| Crystal | Symmetry | Method | Result |
|---|---|---|---|
| Mg4Ta2Se9 | P-3c1, trigonal | PBEsol | unit cell volume 683.0 Å³; number of formula units Z 2 |
| BiInSb2Te6 | Imm2, orthorhombic | HSE06 | unit cell volume (Z = 2) 638.7 Å³ |